At the r²SCAN+rVV10 with HSE06 band edges level, a cubic Ba$_3$SnO(100) contact to chalcopyrite CaGeN$_2$(001) (remark: this method failed a lab check: a barrier's change between two metals on one substrate) shows a Schottky barrier Φ$_n$ of 2.71 eV and a Schottky barrier Φ$_p$ of 1.30 eV. According to r²SCAN+rVV10 with HSE06 band edges, a tetragonal TaO$_2$(100) contact to hexagonal BN(0001) (remark: this method failed a lab check: a barrier's change between two metals on one substrate) has a Schottky barrier Φ$_n$ of 3.38 eV and a Schottky barrier Φ$_p$ of 2.14 eV. At the r²SCAN+rVV10 with HSE06 band edges level, a trigonal ZrTe$_2$(0001) contact to rhombohedral RbTmO$_2$(0001) (remark: this method failed a lab check: a barrier's change between two metals on one substrate; 4f levels left out) shows a Schottky barrier Φ$_n$ of 4.34 eV and a Schottky barrier Φ$_p$ of 0.77 eV. According to r²SCAN with hybrid band edges, the GaN–amorphous Hf$_2$Ta$_2$O$_9$ interface (remark: a learned potential made the glass; this method failed a lab check: barrier for electrons) has a conduction band offset of the insulator with respect to the semiconductor of 1.38 eV. According to r²SCAN with HSE06 band edges, Sc3RuC4 on InGaP2(001) (remark: this method failed its lab check) has a Schottky barrier Φ$_n$ of 0.60 eV and a Schottky barrier Φ$_p$ of 1.14 eV. At the r²SCAN with hybrid band edges level, the GaN–amorphous Al$_{0.9}$Sr$_{0.1}$O$_{1.45}$ interface (remark: a learned potential made the glass; this method failed a lab check: barrier for electrons) shows a conduction band offset of the insulator with respect to the semiconductor of 2.27 eV. At the r²SCAN+rVV10 with HSE06 band edges level, P63/mcm Y5Ge3(0001) on P63/mmc InSe(0001) (remark: this method failed a lab check: a barrier's change between two metals on one substrate) shows a Schottky barrier Φ$_n$ of 0.83 eV and a Schottky barrier Φ$_p$ of 0.29 eV. According to r²SCAN with HSE06 band edges, WSi2 on β-Ga2O3(001) (remark: this method failed its lab check) has a Schottky barrier Φ$_n$ of 0.68 eV and a Schottky barrier Φ$_p$ of 3.51 eV.